SevenNet-0 (machine-learned potential) gives PbTi2SnO6 (P4/mmm) a unit cell volume (10 atoms) of 124.1 Å³ and a volume per atom of 12.41 Å³. DFT (PBEsol) gives Au3Cu (I4/mmm) a unit-cell volume (8 atoms) of 125.8 Å³ and a volume per atom of 15.73 Å³. r2SCAN meta-GGA gives PrHSe (P63/mmc) a volume of the unit cell of 114.4 Å³, a number of atoms in the cell of 6 and a volume per atom of 19.06 Å³. PET-OMat-S (machine-learned potential) predicts that V4Al3 (I4/mmm) has a cell volume (14 atoms) of 202.8 Å³.